Calculated properties

| crystal | space group | system | method | result |
|---|---|---|---|---|
| K2Sc6Te9 | P-62m | - | DFT (PBEsol) | phonon-limited resistivity along the most conductive direction at 300 K 43.06 uOhm cm; resistivity anisotropy ρ_max/ρ_min 12.01; resistivity due to phonon scattering at 77 K, calculated with Ziman's formula 10.23 uOhm cm; phonon-limited (1/ρ)(dρ/dT) at T = 300 K 0.359 % per K; Drude scattering time τ at 300 K 16.3 fs; unscreened plasma energy ħω_p calculated with the PBEsol functional 2.20 eV |
| Hf₃RuOs₂ | P3̄m1 | - | DFT (PBEsol) | phonon-limited resistivity along the most conductive direction at 300 K 4.26 uOhm cm; resistivity anisotropy ρ_max/ρ_min 1.00; resistivity due to phonon scattering at 77 K, calculated with Ziman's formula 0.61 uOhm cm; phonon-limited (1/ρ)(dρ/dT) at T = 300 K 0.365 % per K; Drude scattering time τ at 300 K 55.9 fs; unscreened plasma energy ħω_p calculated with the PBEsol functional 4.53 eV |
| Sc₆Se₂S | P2₁/c | - | DFT (PBEsol) | phonon-limited resistivity along the most conductive direction at 300 K 131.66 uOhm cm; resistivity anisotropy ρ_max/ρ_min 1.44; resistivity due to phonon scattering at 77 K, calculated with Ziman's formula 25.20 uOhm cm; phonon-limited (1/ρ)(dρ/dT) at T = 300 K 0.362 % per K; Drude scattering time τ at 300 K 10.5 fs; unscreened plasma energy ħω_p calculated with the PBEsol functional 1.75 eV |
| MgMo₂N₃ | P6₃/mmc | spin-orbit: if heavy | DFT (r2SCAN) | phonon-limited resistivity along the most conductive direction at 300 K 19.13 uOhm cm; resistivity anisotropy ρ_max/ρ_min 39.57; ρ_ph(77 K) from Ziman's formula (r2SCAN, with any SOC correction) 1.49 uOhm cm; d ln ρ_e-ph/dT at T = 300 K (r2SCAN, SOC-corrected where applicable) 0.476 % per K; Drude relaxation time at 300 K (r2SCAN, with any spin-orbit correction) 12.9 fs; plasma energy ħω_p calculated with r2SCAN, including any SOC shift 3.66 eV |